DFT results

At the DD-RSH-CAM level, the point defect H_{i} in ordered Sc0.25Ga0.75N [Cm, monoclinic] shows a (+1/-1) CTL above the VBM of 3.18 eV and a (+1/-1) CTL below the CBM of 0.56 eV. According to HSE06, the point defect V_{Zn} in ordered Cd0.5Zn0.5GeP2 [I-4, tetragonal] (remark: further charges may be stable) has a (+2/+1) CTL above the VBM of 0.37 eV, a (+2/+1) CTL below the CBM of 1.47 eV, a (+1/0) CTL above the VBM of 0.44 eV, a (+1/0) CTL below the CBM of 1.41 eV, a (0/-2) CTL above the VBM of 0.53 eV and a (0/-2) CTL below the CBM of 1.32 eV. At the HSE06 level, the point defect V_{As} in Ba2MgAs2 [Cmc2_1, orthorhombic] (4a (0, 0.44, 0.8)) shows a (+3/+2) CTL above the VBM of 0.02 eV, a (+3/+2) CTL below the CBM of 1.44 eV, a (+2/+1) CTL above the VBM of 0.69 eV and a (+2/+1) CTL below the CBM of 0.77 eV. At the r2SCAN with HSE06 band edges level, the point defect O_{N} in Mg2NbN3 [C2/c, monoclinic] (4e site (0, 0.1, 0.25)) (remark: further charges may be stable) shows a (+1/0) CTL above the VBM of 2.29 eV and a (+1/0) CTL below the CBM of 0.02 eV. According to r2SCAN with HSE06 band edges, interstitial H in SrTiO3 [R-3c] (remark: By its imaginary polar vibration the perfect crystal would distort at 0 K, and these numbers are for the undistorted form) has a (+1/0) CTL above the VBM of 3.40 eV and a (+1/0) CTL below the CBM of 0.00 eV. According to HSE06, interstitial Au in amorphous SiO2 (mean over sites) (remark: this method failed its lab check; a learned potential made the glass; HSE06 spreads holes too much in silica) has a (+1/0) CTL above the VBM of 3.71 eV, a (+1/0) CTL below the CBM of 3.78 eV, a (0/-1) CTL above the VBM of 5.00 eV, a (0/-1) CTL below the CBM of 2.49 eV, a (+1/-1) CTL above the VBM of 4.36 eV and a (+1/-1) CTL below the CBM of 3.14 eV. According to HSE06, the La_{Zr}–Ta_{Zr} center in monoclinic ZrO2 has a (+1/0) CTL above the VBM of 0.58 eV, a (+1/0) CTL below the CBM of 4.63 eV, a (0/-1) CTL above the VBM of 4.72 eV and a (0/-1) CTL below the CBM of 0.49 eV. At the DD-RSH-CAM level, the point defect Zr_{Sc} in Sc4In2O9 [P-3c1, trigonal] (4d site at (1/3, 2/3, 0.02)) shows a (+1/-1) CTL above the VBM of 5.93 eV and a (+1/-1) CTL below the CBM of 0.58 eV. At the HSE06 level, the point defect H_{i} in kyanite (Al2SiO5) [P-1, triclinic] shows a (+1/-1) CTL above the VBM of 4.90 eV and a (+1/-1) CTL below the CBM of 2.82 eV. At the DD-RSH-CAM level, O vacancy in Na5Pr4Si4O16F [I-4] (site 8g at 0.2 0.77 0.05) (remark: further charges may be stable; 4f levels left out) shows a (+2/0) CTL above the VBM of 5.26 eV and a (+2/0) CTL below the CBM of 3.08 eV. According to r2SCAN+rVV10 with HSE06 band edges, F on S's site in MoSeS [P-3m1] has a (+1/0) CTL above the VBM of 0.53 eV and a (+1/0) CTL below the CBM of 0.77 eV. According to r2SCAN+rVV10 with HSE06 band edges, the point defect V_{O} in laurionite-type Ba(OH)I has a (+2/0) CTL above the VBM of 1.43 eV and a (+2/0) CTL below the CBM of 3.84 eV. At the r²SCAN level, the As_{Si}–Cl_{C} center in 4H-SiC (remark: As_Si–Cl_C(+4) may not be converged) shows a (+4/+3) CTL above the VBM of -0.18 eV. According to HSE06, the point defect H_{i} in TiSnO3 [P2_1/m, monoclinic] has a (+1/0) CTL above the VBM of 2.09 eV and a (+1/0) CTL below the CBM of 1.00 eV. At the HSE06 level, the point defect N_{O} in Lu2Ge2O7 [P-1, triclinic] (lattice site 2i, frac. coords [0.04, 0.9, 0.64]) shows a (+3/+2) CTL above the VBM of 0.73 eV, a (+3/+2) CTL below the CBM of 4.57 eV, a (0/-1) CTL above the VBM of 2.13 eV and a (0/-1) CTL below the CBM of 3.18 eV.